Simulation summary

formula, symmetry, method, result
HfMnAu4, "P4/mmm, No. 123", MS-B86bl, conventional cell volume (Z = 1) 104.2 Å³
Na2LiMgH5, "Cmc21, No. 36", r2SCAN, cell volume (36 atoms) 420.5 Å³
AlB7N8, "Pmm2, No. 25", optB88-vdW, unit cell volume 154.0 Å³; number of atoms in the cell 16
GaAl2SbP2, Cm, PET-MAD-S 1.6 (machine-learned potential), unit cell volume 276.6 Å³; number of atoms in the cell 12; volume per atom 23.05 Å³
InGa3Al2As6, "P3m1, No. 156", TPSS, unit-cell volume 290.6 Å³; number of formula units Z 1
Ti3HfC4, "Cmmm, No. 65", GFN1-xTB (tight binding), volume of the unit cell 165.4 Å³; number of formula units Z 2; volume per atom 10.34 Å³
ScGe2SbS5, Cm, r²SCAN+rVV10, unit cell volume (Z = 2) 407.1 Å³; volume per atom 22.62 Å³
C16H24Cl4CuN2, "C2, No. 5", HSE06+D3, volume of the unit cell (Z = 2) 1014 Å³
SbAlO3, "R3m, No. 160", HSE06, unit-cell volume (hexagonal axes) 170.3 Å³; number of formula units Z 3
Ag3Sb, "I-43m, No. 217", r2SCAN, cell volume V 631.7 Å³; number of formula units Z 8
Nb6AlGa, "Pm-3, No. 200", PET-OMat-S (machine-learned potential), volume of the unit cell 140.8 Å³; number of formula units Z 1; volume per atom 17.60 Å³
Mn5Co, "P-62m, No. 189", PET-OMat-S (machine-learned potential), unit cell volume 63.41 Å³; number of atoms in the cell 6
Ti2Sb2TeSe, "Imm2, No. 44", PBEsol, cell volume V 257.2 Å³; number of formula units Z 2; volume per atom 21.43 Å³
V4Mo3Co, P4/mmm, r2SCAN, volume of the unit cell (8 atoms) 110.6 Å³; volume per atom 13.82 Å³
TiO2, "P3121, No. 152", LDA, cell volume (Z = 3) 148.1 Å³
2H-CuScO2, "P63/mmc, No. 194", optB86b-vdW+U, volume of the unit cell 102.2 Å³; number of atoms in the cell 8
Pb2SrCaS4, P2/m, PBEsol, unit cell volume 202.6 Å³; number of formula units Z 1
TaNb2C3, "P-6m2, No. 187", PBE, cell volume 69.76 Å³; number of atoms in the cell 6
Co5Ga, "Cmmm, No. 65", MACE-MPA-0 (machine-learned potential), conventional cell volume (Z = 2) 137.0 Å³
Tl4SiS4, I-4, PBE, unit cell volume 527.0 Å³; number of formula units Z 2; volume per atom 29.28 Å³
MgCdAlSi2N5, "I-42d, No. 122", HSE06, unit cell volume (Z = 8) 876.0 Å³
Ag3Cu3Sn2, "Pmm2, No. 25", PBEsol, cell volume (Z = 1) 129.1 Å³
PbZnTe2, "R-3m, No. 166", PET-OMat-S (machine-learned potential), conventional cell volume (hexagonal axes) 351.9 Å³; number of atoms in the cell 12
Zr2HfGeO8, "I-4, No. 82", r2SCAN, volume of the conventional unit cell 261.9 Å³; number of formula units Z 2